DFT results

formula & space group & method & remark & result \\
\hline
HfTe & Pnma, no. 62 & DFT-r2SCAN & - & total spin moment 0.00 μB/formula unit \\
RbScF$_4$ & Cmc2$_1$, no. 36 & DFT-r2SCAN & - & net magnetic moment 0.00 μB per formula unit \\
WMoCo$_6$ & P4/mmm, no. 123 & TPSS & another spin order may be lower & net magnetic moment 1.85 μB/formula unit \\
SnReTe$_4$ & C2/m, no. 12 & DFT-HSE06 & another spin order may be lower & total spin moment 1.87 μB/formula unit \\
Sc$_6$Co$_3$IrSn$_2$ & I4mm, no. 107 & DFT-r2SCAN & doubtful: it relaxed to a cell whose proportions differ from the given one's by over 8%; another spin order may be lower & total spin moment per formula unit 2.89 μB \\
NaFePtO$_4$ & Pmc2$_1$, no. 26 & r2SCAN+U & - & total magnetic moment per formula unit 0.00 μB \\
Ge₃TcS₈F₄₈ & C2/m & r2SCAN+rVV10 & the magnetic order is undecided & magnetic moment 3.0 μB/formula unit \\
Ho$_6$Ir$_5$ & Immm, no. 71 & DFT-r2SCAN & 4f moments left out & M$_{tot}$ per f.u. 0.00 μ_B \\
CoAlOsO6 & P-31c & r2SCAN+U & - & magnetic moment 2.00 μB/formula unit \\
SrZn2Al4 & Cmmm & r2SCAN+rVV10 & - & net moment 0.00 μB/formula unit \\
Zn$_2$InRuO$_6$ & R3, no. 146 & DFT-r2SCAN & - & net moment 0.00 μB/formula unit \\
FePtGe$_2$ & C2/m, no. 12 & DFT-r2SCAN & - & M$_{tot}$ per f.u. 0.00 μ_B \\
Co$_2$AgAl & P$\bar{6}$m2, no. 187 & DFT-PBE & doubtful; another spin order may be lower & net magnetic moment 2.05 μB/formula unit \\
SrCaHf2O6 & P21/m & r2SCAN+rVV10 & - & magnetic moment per formula unit 0.00 μB \\
L10 FeNi & P4/mmm, no. 123 & r2SCAN-L & - & magnetic moment 3.32 μB per formula unit \\
Tl3YbSe3 & P21/m & r2SCAN+rVV10 & - & total spin moment per formula unit 0.00 μB \\